Computed values

tetragonal ordered AlSb₀.₅As₀.₅ in P4̄m2, No. 115 | PBEsol, with HSE06's band energies | product of the electron mobility and the 3/2 power of the relative DOS effective mass 150 cm²/Vs | μ_e ∥ c in a uniaxial crystal 1600 cm²/Vs